Simulation summary

formula  space group  functional  remark  result
Ag1 O2 Tl1  I4/mmm  r2SCAN  -  unit cell volume 570.9 Å³; number of formula units Z 8
F4 Ge1  Fdd2  PBEsol+D3  doubtful: it relaxed to a cell whose proportions differ from the given one's by over 8%  unit cell volume (Z = 8) 607.4 Å³; volume per atom 15.18 Å³
Pt1 Si1  P4/nmm  MS1  -  unit-cell volume (4 atoms) 57.00 Å³
Mn1 Os2 Si1  Fm-3m  r2SCAN  -  conventional cell volume 206.7 Å³; number of formula units Z 4; volume per atom 12.92 Å³
Ta3Ru5B2  P4/mbm  PBE  -  cell volume V (20 atoms) 268.4 Å³; volume per atom 13.42 Å³
Ga1 Hf1 Sc2  P4/mmm  r2SCAN+SOC  -  cell volume 83.78 Å³; number of formula units Z 1
C<sub>20</sub>H<sub>44</sub>Li<sub>2</sub>N<sub>4</sub>  P-1  r2SCAN+rVV10  -  unit cell volume 532.0 Å³; number of formula units Z 1; volume per atom 7.600 Å³
Ba3 O9 Ti1 Zr2  P-3m1  PBE  -  volume of the conventional unit cell 215.4 Å³; number of atoms in the cell 15; volume per atom 14.36 Å³